{"compound": "chalcopyrite ZnSiAs2", "space_group": "I-42d", "method": "r2SCANh", "total spin moment per formula unit [μB]": 0.00}
{"compound": "MnS", "space_group": "P63/mmc", "method": "RPBE", "total spin moment per formula unit [μB]": 0.00}
{"compound": "HgGe5Si2SbAs", "space_group": "C2", "method": "r²SCAN", "total spin moment per formula unit [μB]": 0.00}
{"compound": "LaZnC", "space_group": "C2/m", "method": "r²SCAN", "remark": "the magnetic order is undecided", "total spin moment per formula unit [μB]": 0.22}
{"compound": "In5GaAl6O18", "space_group": "P-31m", "method": "HSE06", "total spin moment per formula unit [μB]": 0.00}
{"compound": "YBiW2N6", "space_group": "R3", "method": "HSE06", "total spin moment per formula unit [μB]": 0.00}
{"compound": "Mn4AuSn5", "space_group": "P4/mmm", "method": "PBEsol", "remark": "another spin order may be lower", "total spin moment per formula unit [μB]": 10.69}
{"compound": "Ca2HgGa", "space_group": "Pmc21", "method": "revTPSS", "total spin moment per formula unit [μB]": 0.00}
{"compound": "Ti3NbO8", "space_group": "C2/m", "method": "r2SCAN+U", "total spin moment per formula unit [μB]": 0.00}
{"compound": "Sr2NiIrO6", "space_group": "R-3", "method": "r²SCAN", "total spin moment per formula unit [μB]": 0.00}
{"compound": "Na3Cr3SnS8", "space_group": "R-3m", "method": "r²SCAN", "total spin moment per formula unit [μB]": 0.00}
{"compound": "WMo3N4", "space_group": "P63mc", "method": "PBEsol", "total spin moment per formula unit [μB]": 0.00}
{"compound": "C15 SmRh2", "method": "r2SCAN+rVV10", "remark": "4f moments left out", "total spin moment per formula unit [μB]": 0.00}
{"compound": "Cs2UI6", "space_group": "Fm-3m", "method": "HSE06", "remark": "other calculations of this phase find no net moment", "total spin moment per formula unit [μB]": 2.00}
{"compound": "KSrMo2O6", "space_group": "I-4m2", "method": "r2SCAN+U", "total spin moment per formula unit [μB]": 0.00}
{"compound": "V2Mo2SSe7", "space_group": "P3m1", "method": "rev-vdW-DF2", "remark": "another spin order may be lower", "total spin moment per formula unit [μB]": 1.62}
{"compound": "CePtIn3", "space_group": "I4mm", "method": "LDA", "remark": "another spin order may be lower", "total spin moment per formula unit [μB]": 0.69}
{"compound": "NbSBr", "space_group": "P21/m", "method": "r2SCAN+rVV10", "total spin moment per formula unit [μB]": 0.00}
{"compound": "Sr2MgTeO6", "space_group": "C2/m", "method": "r²SCAN", "total spin moment per formula unit [μB]": 0.00}
{"compound": "Ho2O3", "space_group": "C2/m", "method": "r2SCAN+rVV10", "remark": "4f moments left out", "total spin moment per formula unit [μB]": 0.00}
{"compound": "WVSSe2Te", "space_group": "P3m1", "method": "LDA", "remark": "another spin order may be lower", "total spin moment per formula unit [μB]": 0.53}
{"compound": "Ba2NpF8", "space_group": "C2/m", "method": "r2SCAN+U", "total spin moment per formula unit [μB]": 3.00}
{"compound": "LiMnCrF6", "space_group": "P-31c", "method": "r²SCAN", "total spin moment per formula unit [μB]": 2.00}
{"compound": "MgAuIn", "space_group": "P-62m", "method": "r²SCAN", "total spin moment per formula unit [μB]": 0.00}
{"compound": "EuYCo2O6", "space_group": "Pmc21", "method": "r²SCAN", "total spin moment per formula unit [μB]": 0.00}
{"compound": "V7Ga", "space_group": "F4132", "method": "r²SCAN", "remark": "the magnetic order is undecided", "total spin moment per formula unit [μB]": 1.34}
{"compound": "GeSiS", "space_group": "P2", "method": "r2SCAN+rVV10", "total spin moment per formula unit [μB]": 0.00}
{"compound": "KMo6S8", "space_group": "R-3", "method": "r²SCAN", "total spin moment per formula unit [μB]": 1.32}
{"compound": "SnMo2O6", "space_group": "Pbcn", "method": "r2SCAN+U+rVV10", "total spin moment per formula unit [μB]": 0.00}
{"compound": "PdNb2S6", "space_group": "C2/m", "method": "r2SCAN+rVV10", "total spin moment per formula unit [μB]": 0.00}
{"compound": "BiOS", "space_group": "Cmce", "method": "r2SCAN+rVV10", "total spin moment per formula unit [μB]": 0.00}
{"compound": "PbBi2O4", "space_group": "R-3m", "method": "PBE", "total spin moment per formula unit [μB]": 0.00}